Computed values

- NaCuHgSnSe4 (space group I-4): HISS volume of the conventional unit cell 436.0 Å³, number of formula units Z 2, volume per atom 27.25 Å³
- Pt2Si (space group I4/mmm): RPBE volume of the conventional unit cell (Z = 2) 96.79 Å³, volume per atom 16.13 Å³
- Ga2LiRu (space group Fm-3m, #225): SevenNet-l3i5 (machine-learned potential) volume of the conventional unit cell 224.2 Å³, number of atoms in the cell 16
- In2Al8P5As5 (space group Cm): PBEsol volume of the conventional unit cell (40 atoms) 920.1 Å³